Rb2ZrTiS5 (Cmc21) / r²SCAN+rVV10 shifted to the HSE06 gap / computed E$_{onset}$ − E$_{g}$: 0.10 eV / optical absorption edge at 10 μm⁻¹ (direct transitions only): 2.80 eV / direct optical absorption coefficient α at λ = 589 nm: 0.00 per μm / ideal solar conversion efficiency of a 0.5 micron thick PV cell without phonon-assisted absorption: 8.4 %
PbCuScSe2S (Cmcm) / r²SCAN shifted to the HSE06 gap+SOC / computed E$_{onset}$ − E$_{g}$: 0.48 eV / optical absorption edge at 10 μm⁻¹ (direct transitions only): 2.36 eV / direct optical absorption coefficient α at λ = 589 nm: 0.00 per μm / ideal solar conversion efficiency of a 0.5 micron thick PV cell without phonon-assisted absorption: 13.8 %
C$_{9}$H$_{11}$N$_{3}$O$_{2}$S (P$\bar{1}$) / r²SCAN+rVV10 shifted to the HSE06 gap / computed E$_{onset}$ − E$_{g}$: 0.04 eV / optical absorption edge at 10 μm⁻¹ (direct transitions only): 3.31 eV / direct optical absorption coefficient α at λ = 589 nm: 0.00 per μm / ideal solar conversion efficiency of a 0.5 micron thick PV cell without phonon-assisted absorption: 2.2 %
La$_{2}$SnCl$_{2}$ (P$\bar{3}$m1) / r²SCAN+rVV10 shifted to the HSE06 gap / computed E$_{onset}$ − E$_{g}$: 0.39 eV / optical absorption edge at 10 μm⁻¹ (direct transitions only): 1.22 eV / direct optical absorption coefficient α at λ = 589 nm: 30 per μm / ideal solar conversion efficiency of a 0.5 micron thick PV cell without phonon-assisted absorption: 16.0 %
BaYAlTe$_{4}$ (P2$_{1}$/m) / r²SCAN+rVV10 shifted to the HSE06 gap / computed E$_{onset}$ − E$_{g}$: 0.96 eV / optical absorption edge at 10 μm⁻¹ (direct transitions only): 2.88 eV / direct optical absorption coefficient α at λ = 589 nm: 0.24 per μm / ideal solar conversion efficiency of a 0.5 micron thick PV cell without phonon-assisted absorption: 10.1 %
CuC2NH2Br (P-1) / r²SCAN+rVV10 shifted to the HSE06 gap / computed E$_{onset}$ − E$_{g}$: 0.36 eV / optical absorption edge at 10 μm⁻¹ (direct transitions only): 2.58 eV / direct optical absorption coefficient α at λ = 589 nm: 0.00 per μm / ideal solar conversion efficiency of a 0.5 micron thick PV cell without phonon-assisted absorption: 11.5 %
TlHgAsS$_{3}$ (Cmce) / r²SCAN+rVV10 shifted to the HSE06 gap / computed E$_{onset}$ − E$_{g}$: 0.42 eV / optical absorption edge at 10 μm⁻¹ (direct transitions only): 2.98 eV / direct optical absorption coefficient α at λ = 589 nm: 0.00 per μm / ideal solar conversion efficiency of a 0.5 micron thick PV cell without phonon-assisted absorption: 10.2 %
BiMgSe$_{2}$I (C2/m) / r²SCAN+rVV10 shifted to the HSE06 gap / computed E$_{onset}$ − E$_{g}$: 0.05 eV / optical absorption edge at 10 μm⁻¹ (direct transitions only): 2.85 eV / direct optical absorption coefficient α at λ = 589 nm: 0.00 per μm / ideal solar conversion efficiency of a 0.5 micron thick PV cell without phonon-assisted absorption: 13.9 %
SbSeBr (Pnma) / r²SCAN+rVV10 shifted to the HSE06 gap / computed E$_{onset}$ − E$_{g}$: 0.37 eV / optical absorption edge at 10 μm⁻¹ (direct transitions only): 2.72 eV / direct optical absorption coefficient α at λ = 589 nm: 0.00 per μm / ideal solar conversion efficiency of a 0.5 micron thick PV cell without phonon-assisted absorption: 14.6 %
Ba$_{3}$Bi$_{2}$WO$_{9}$ (P$\bar{3}$c1) / r²SCAN shifted to the HSE06 gap+SOC / computed E$_{onset}$ − E$_{g}$: 0.08 eV / optical absorption edge at 10 μm⁻¹ (direct transitions only): 2.82 eV / direct optical absorption coefficient α at λ = 589 nm: 1.4 per μm / ideal solar conversion efficiency of a 0.5 micron thick PV cell without phonon-assisted absorption: 20.4 %
AsS (C2/m) / r²SCAN+rVV10 shifted to the HSE06 gap / computed E$_{onset}$ − E$_{g}$: 0.79 eV / optical absorption edge at 10 μm⁻¹ (direct transitions only): 2.72 eV / direct optical absorption coefficient α at λ = 589 nm: 2.7 per μm / ideal solar conversion efficiency of a 0.5 micron thick PV cell without phonon-assisted absorption: 17.1 %
Na3PbF6 (R3) / r²SCAN shifted to the HSE06 gap / computed E$_{onset}$ − E$_{g}$: 0.29 eV / optical absorption edge at 10 μm⁻¹ (direct transitions only): 1.57 eV / direct optical absorption coefficient α at λ = 589 nm: 0.00 per μm / ideal solar conversion efficiency of a 0.5 micron thick PV cell without phonon-assisted absorption: 6.1 %
Eu$_{2}$BiInO$_{7}$ (Imma) / r²SCAN shifted to the HSE06 gap / computed E$_{onset}$ − E$_{g}$: 0.20 eV / optical absorption edge at 10 μm⁻¹ (direct transitions only): 2.74 eV / direct optical absorption coefficient α at λ = 589 nm: 0.00 per μm / ideal solar conversion efficiency of a 0.5 micron thick PV cell without phonon-assisted absorption: 13.2 %
Ca$_{3}$O$_{2}$(AsO$_{4}$) (Cmc2$_{1}$) / r²SCAN shifted to the HSE06 gap / computed E$_{onset}$ − E$_{g}$: 0.02 eV / optical absorption edge at 10 μm⁻¹ (direct transitions only): 2.51 eV / direct optical absorption coefficient α at λ = 589 nm: 0.00 per μm / ideal solar conversion efficiency of a 0.5 micron thick PV cell without phonon-assisted absorption: 12.7 %
CsAuUS$_{3}$ (Cmcm) / r²SCAN+rVV10 shifted to the HSE06 gap / computed E$_{onset}$ − E$_{g}$: 0.12 eV / optical absorption edge at 10 μm⁻¹ (direct transitions only): 2.51 eV / direct optical absorption coefficient α at λ = 589 nm: 0.00 per μm / ideal solar conversion efficiency of a 0.5 micron thick PV cell without phonon-assisted absorption: 11.7 %
ZnAuO$_{2}$ (P$\bar{1}$) / r²SCAN shifted to the HSE06 gap / computed E$_{onset}$ − E$_{g}$: 0.45 eV / optical absorption edge at 10 μm⁻¹ (direct transitions only): 3.13 eV / direct optical absorption coefficient α at λ = 589 nm: 0.00 per μm / ideal solar conversion efficiency of a 0.5 micron thick PV cell without phonon-assisted absorption: 14.3 %